compound & symmetry & case & theory & DC dielectric constant specified in the AMSET settings & effective PO phonon energy ħω_PO [meV] \\
\hline
triclinic Ga4O9Sr3 & P-1 & - & phonons at Γ and the response to a field (r2SCAN) & 9.3 & 46 \\
monoclinic LaSc3Te6 & C2/m & temperature: 900, bands: hse06, carriers: electrons, doping: 19 & phonons at Γ and the response to a field (r2SCAN) & 19.3 & 23 \\